| crystal | symmetry | theory | remark | result |
|---|---|---|---|---|
| thorium oxyselenide (ThOSe) | P2₁3, #198 | DFT (PBE) | - | unit-cell volume (12 atoms) 258.0 Å³ |
| Ba₂AgAu₃Zn₄ | P4̄m2, #115 | r2SCAN meta-GGA | - | unit-cell volume 227.0 Å³; number of atoms in the cell 10; volume per atom 22.70 Å³ |
| LaAlIn₂O₆ | R3̄, #148 | TM | - | cell volume V (hexagonal axes, Z = 3) 417.5 Å³ |
| BaAl₂Ge₂ | I4/mmm, #139 | MACE-MPA-0 (machine-learned potential) | doubtful: it relaxed to a cell whose proportions differ from the given one's by over 8% | volume of the conventional unit cell 242.3 Å³; number of atoms in the cell 10 |
| Mg₃Hf₃NiPd₅ | Cmm2, #35 | SevenNet-l3i5 (machine-learned potential) | - | unit cell volume 426.9 Å³; number of atoms in the cell 24; volume per atom 17.79 Å³ |
| Ca₃Ag₂Al | P4/mmm, #123 | AM05 | - | volume of the conventional unit cell 145.8 Å³; number of formula units Z 1 |
| V₄O₃F₉ | C2, #5 | r2SCAN+U | - | unit cell volume 397.8 Å³; number of atoms in the cell 32; volume per atom 12.43 Å³ |
| Ba₄MgSe₅ | R3̄m, #166 | DFT-LDA | - | volume of the conventional unit cell (hexagonal axes) 935.8 Å³; number of atoms in the cell 30; volume per atom 31.19 Å³ |